Ba3Ge6O9N4 [P3] / r2SCAN meta-GGA / largest shear thickness coupling k2 1.5 % / largest clamped film e31f 0.34 C/m² / largest harvesting figure 1.2 GPa
fcc La, neutral La vacancy, under lanthanum-rich conditions / r2SCAN meta-GGA / unrelaxed formation energy 1.54 eV